DFT (PBEsol) gives BaCaPtGa (R3m, #160) a unit cell volume (hexagonal axes, Z = 3) of 382.5 Å³.

MACE-MPA-0 (machine-learned potential) gives Ti4IrAu (P4/mmm) a unit cell volume of 97.32 Å³ and a number of formula units Z of 1.

MACE-MPA-0 (machine-learned potential) predicts that GaAl3N4 (C2/m) has a unit cell volume (16 atoms) of 139.7 Å³.

DFT (r2SCAN) predicts that Ca3YPd8 (R3m, #160) has a unit cell volume (hexagonal axes) of 675.7 Å³, a number of formula units Z of 3 and a volume per atom of 18.77 Å³.

DFT (r2SCAN) predicts that Ta4GaGeC2 (P-6m2, #187) has a unit cell volume (Z = 1) of 113.4 Å³.

MACE-MPA-0 (machine-learned potential) gives Ag2CuNTe4 (I-42m, #121) a unit cell volume of 427.4 Å³ and a number of atoms in the cell of 16.

DFT (PBEsol) predicts that Pb4SnSe5 (I4/mmm, #139) has a unit cell volume of 560.0 Å³, a number of formula units Z of 2 and a volume per atom of 28.00 Å³.

PET-OMat-S (machine-learned potential) gives Pt3LiPd (P2/m, #10) a unit cell volume (Z = 2) of 148.8 Å³.

PET-OMat-S+D3(BJ) (machine-learned potential) gives bismuth triiodide (C2/m, #12) a unit cell volume of 679.3 Å³, a number of formula units Z of 4 and a volume per atom of 42.46 Å³.

DFT (r2SCAN) gives CrPd12Pt3 (P4/mmm, #123) a unit cell volume of 238.9 Å³ and a number of formula units Z of 1.

DFT (r2SCAN) gives ZrNbCN (Pmm2, #25) a unit cell volume of 48.25 Å³ and a number of atoms in the cell of 4.

PET-MAD-S 1.6 (machine-learned potential) gives L1₂-ordered AgPd3 a unit cell volume (4 atoms) of 62.09 Å³.

DFT (PBEsol) gives LuAuSn (F-43m) a unit cell volume of 282.5 Å³ and a number of formula units Z of 4.

DFT (PBEsol) gives MgCdZn2Te4 (R3m, #160) a unit cell volume (hexagonal axes) of 738.5 Å³ and a number of formula units Z of 3.

DFT (r2SCAN) predicts that barium monosilicide (Cmcm, #63) has a unit cell volume (8 atoms) of 252.9 Å³.

DFT (r2SCAN) predicts that Mg2ScSe3 (C2/m, #12) has a unit cell volume (24 atoms) of 500.6 Å³ and a volume per atom of 20.86 Å³.